tetragonal Hf₂CO (space group P4/nmm, tetragonal) | r²SCAN | cell volume per atom: 12.1 A^3/atom